DFT results

## RaCrF₄ [I4/mcm]
r2SCAN+U results
energy separation to the next valence band of the same spin: 0.06 eV